According to r2SCAN, the (110) surface of La2Cu2Al (C2/c) has a γ$_{surf}$ of 0.98 J/m².
At the r2SCAN+rVV10 level, the (101) surface of BiIn3Te4 (I4/mmm) shows a γ$_{surf}$ of 0.41 J/m².
According to r2SCAN, the PdV$_{2}$C (10$\bar{1}$1) surface (R$\bar{3}$m) (half a layer of Pd termination above V) has a γ$_{surf}$ of 2.42 J/m².
According to r2SCAN+rVV10, the PbIn$_{2}$Mg$_{3}$Gd$_{3}$ (0001) surface (P$\bar{6}$2m) has a γ$_{surf}$ of 1.15 J/m².